When YAgCuPb (F-43m) is calculated with rSCAN, the conventional cell volume (Z = 4) is 331.3 Å³.

When PbZn2SeTe2 (Cm) is calculated with MACE-MPA-0 (machine-learned potential), the conventional cell volume is 390.0 Å³, the number of formula units Z is 2 and the volume per atom is 32.50 Å³.

When monoclinic As2 B8 Bi3 P2 Sb1 (Pm, No. 6) is calculated with DFT (PBEsol), the conventional cell volume (16 atoms) is 255.6 Å³.

We ran rMS-RPBEl on tetragonal Ir1 La1 Sn3 (I4mm, No. 107) and found that its volume of the unit cell is 251.2 Å³, its number of atoms in the cell is 10 and its volume per atom is 25.12 Å³.

We ran GFN1-xTB (tight binding) on orthorhombic C2 Ge3 (Imm2, No. 44) and found that its cell volume V (20 atoms) is 299.6 Å³.

When cubic Al2 O1 Y6 (Fm3̄m, No. 225) is calculated with PET-OMAD-S (machine-learned potential), the volume of the conventional unit cell is 848.8 Å³ and the number of formula units Z is 4.

When rhombohedral Cs1 F3 V1 (R3̄m, No. 166) is calculated with r2SCAN+U, the volume of the conventional unit cell (hexagonal axes) is 1238 Å³ and the number of atoms in the cell is 75.

When monoclinic Al1 B1 C38 N2 Si38 (Pm, No. 6) is calculated with r2SCAN meta-GGA, the unit cell volume (80 atoms) is 816.8 Å³.

We ran r2SCAN meta-GGA on tetragonal Ag1 As2 La2 Mn1 O2 (P4̄m2, No. 115) and found that its unit cell volume (Z = 1) is 156.7 Å³ and its volume per atom is 19.59 Å³.

We ran DFT (PBEsol) on In6PSb5 (Pmm2) and found that its conventional cell volume (Z = 1) is 395.2 Å³ and its volume per atom is 32.94 Å³.

When Pt5Ag4 (I4/mmm) is calculated with HSE06 hybrid DFT, the cell volume V is 287.7 Å³ and the number of atoms in the cell is 18.

We ran PET-MAD-S 1.6 (machine-learned potential) on LiBiBr6 (R-3) and found that its unit cell volume (hexagonal axes, 24 atoms) is 720.2 Å³.